First-principles data

MgFe2(PO4)2 [C2/c] / r²SCAN+U / theoretical direct band gap 2.96 eV
LaSb3O9 [No. 63], at 600 K / r²SCAN / median heat-carrier MFP 15 nm / median group velocity vg of the heat carriers 2.8 km/s / median relaxation time of heat-carrying phonons 4.6 ps
Ti4GaAl [No. 123] / r²SCAN / λ_dip (reflectance) 390 nm / reflectivity at the dip wavelength 45 %
CuZnAl4 [I41/amd] / r²SCAN / small-sphere absorption in water over the 400–700 nm range 4.9 μm²/μm³ / small-sphere absorption in water over the 700–1350 nm range 8.4 μm²/μm³
Al6P3As2Sb [P-4m2] / PBEsol / B0 75 GPa
Hf3Ti2Ga3 [No. 193] / r²SCAN / Hf 5d partial density of states at the Fermi level per eV per Hf atom 0.70 / Ti 3d partial density of states at the Fermi level per eV per Ti atom 0.87 / Ga 4s partial density of states at the Fermi level per eV per Ga atom 0.004 / Ga 4p partial density of states at the Fermi level per eV per Ga atom 0.12
Co2Pd3Ni4 [C2/m] / PBEsol+DMFT / maximum dynamically screened moment of a d shell in the paramagnetic state 1.635 Bohr magnetons / max. d-shell μ_inst 1.891 Bohr magnetons
Rb2LiZnF6 [No. 166] / r²SCAN / Li-site Vzz 0.05 ×10²¹ V/m² / asymmetry parameter of the electric field gradient at Li 0.00 / absolute value of the nuclear quadrupole coupling constant of lithium 0.052 MHz / highest nuclear quadrupole resonance frequency of lithium 0.026 MHz
BiCdInCl6 [No. 163] / r²SCAN+rVV10 / absolute value of the nuclear quadrupole coupling constant of chlorine 17.4 MHz / highest nuclear quadrupole resonance frequency of chlorine 9.03 MHz
V5GeB2 [No. 140] / r²SCAN / mean ε2 over 800–2500 nm (interband only, no Drude term) 42
TiSi(001) (Pnma) on PdGe(111) (Pnma) / r²SCAN+rVV10 / W_sep 2.84 J/m^2 / closest atomic contact across the interface 2.35 Å / Φ(TiSi) − Φ(PdGe) -0.535 eV
BaHfPt [No. 129] / r²SCAN / lightness (L*) 71 / CIE 1976 a* coordinate 4 / CIE b* 6 / C*ab 7
MgPd7As2 [No. 139] / r²SCAN / unscreened Drude plasma energy 4.20 eV / smallest principal value of unscreened ħω_p 4.07 eV / −ε1/ε2 at 633 nm 0.37 / solar energy absorption of an opaque layer 39 % / luminous transmittance of a 10 nm thick film 27 % / hyperbolic spectral bandwidth Δ(ħω) 0.00 eV
Fr2NbSeBr5 [I4mm] / PET-MAD-S 1.6 (machine-learned potential) / wavenumber of the lowest-lying optical phonon at the Brillouin zone centre (negative if imaginary) -48.11 cm⁻¹
Li5AgH4At2 [No. 21] / optB86b-vdW / formation enthalpy -0.49 eV per atom
amorphous germanium-arsenic-tellurium-sulfur (28 at.% Ge, 27 at.% As, 26 at.% Te and 19 at.% S) / r²SCAN+rVV10 (remark: a learned potential made the glass) / mean Born effective charge (BEC) on arsenic atoms 0.23 e / mean Born effective charge (BEC) on germanium atoms 2.12 e / mean Born effective charge (BEC) on sulfur atoms -2.05 e / mean Born effective charge (BEC) on tellurium atoms -0.96 e
Cu(111)/anti-rutile-structured Ti2N(111) interface / r²SCAN+rVV10 / W_sep 2.80 J/m^2 / work of adhesion Wad (at most 2γ_metal) 2.80 J/m^2 / equilibrium contact angle 59 deg / interfacial separation 2.12 Å
monolayer α-In2Se3 (tetrahedral In down) on Ru(0001) / r²SCAN+rVV10 (remark: the sheet didn't stay whole) / rigid work of separation 2.362 J/m^2 / interfacial spacing 2.237 Å / work function Φ of the contact 5.170 eV / ΔE_vac on adding the sheet 0.136 eV
ScIr2In [No. 225] / r²SCAN / near-Fermi-level density of states (DOS, window half-width ≈ 0.2 eV) 0.179 states/eV per atom / average vF 4.358 10⁵ m/s / elastic constant C44 115.8 GPa / νH 0.331 / longitudinal sound speed in the polycrystalline material 4.628 km/s / aggregate shear-wave velocity VS 2.328 km/s
a-Si-Al-B-P-O (cation ratio Si:Al:B:P = 35:31:20:14) / r²SCAN+rVV10 (remark: a learned potential made the glass) / isochoric specific heat capacity from harmonic phonons at 100 K 0.276 J g⁻¹ K⁻¹ / isochoric specific heat capacity from harmonic phonons at 150 K 0.431 J g⁻¹ K⁻¹ / isochoric specific heat capacity from harmonic phonons at 200 K 0.563 J g⁻¹ K⁻¹ / isochoric specific heat capacity from harmonic phonons at 250 K 0.675 J g⁻¹ K⁻¹ / isochoric specific heat capacity from harmonic phonons at 300 K 0.770 J g⁻¹ K⁻¹ / isochoric specific heat capacity from harmonic phonons at 400 K 0.914 J g⁻¹ K⁻¹
CuMnInTe3 [No. 8] / r²SCAN+rVV10 / 44 component of the elastic stiffness tensor in Voigt notation 21.3 GPa / 55 component of the elastic stiffness tensor in Voigt notation 18.5 GPa / 66 component of the elastic stiffness tensor in Voigt notation 12.5 GPa / 15 component of the elastic stiffness tensor in Voigt notation -1.9 GPa / 25 component of the elastic stiffness tensor in Voigt notation -5.0 GPa / 35 component of the elastic stiffness tensor in Voigt notation 7.4 GPa
1L MoTe2 on a Mo(110) electrode / r²SCAN+rVV10 with HSE06 band edges (remark: this method failed a lab check: a barrier's change between two contacts, against spectra) / ΦBn 0.632 eV / ΦBp 0.744 eV
InGaAlN3 [No. 156], at 10 GPa / PBEsol / theoretical bandgap 0.93 eV
Al7P3As3Sb [No. 44] / HSE06 / theoretical bandgap 1.44 eV